Simulation summary

Interstitial K in KNaTe (space group #62) (growth conditions most conducive to defect formation) was studied in r2SCAN+rVV10 with HSE06 band edges, where its defect formation energy at the valence band maximum (q = +1) equals -0.92 eV and its defect formation energy at the valence band maximum (q = 0) equals 1.92 eV.